Calculated properties

r2SCAN run on L21 ScPt₂In finished: lowest ω_opt(Γ) (< 0 if imaginary) = 61.83 cm^-1